DFT results

We ran PBEsol+DMFT on La3FeSb (P4mm) and found that its Sommerfeld coefficient is 10.450 mJ/(mol K²). We ran PBEsol+DMFT on a (10-10) slab of trigonal IrCo (P-3m1) (9.2-Å-thick slab) and found that its Sommerfeld coefficient is 23.90 mJ/(mol K²). When triclinic Na2CaP2O7 (sodium calcium pyrophosphate) (P-1) is calculated with r²SCAN, the heat capacity at constant volume (50 K) is 40 J/(mol K), the heat capacity at constant volume (100 K) is 98 J/(mol K), the heat capacity at constant volume (200 K) is 168 J/(mol K), the heat capacity at constant volume (298 K) is 208 J/(mol K), the heat capacity at constant volume (600 K) is 263 J/(mol K) and the heat capacity at constant volume (1000 K) is 284 J/(mol K). When a (110) slab of tetragonal CrCo5Al4 (P4/mmm) (4.0-Å-thick slab) is calculated with PBEsol+DMFT, the Sommerfeld coefficient is 52.82 mJ/(mol K²).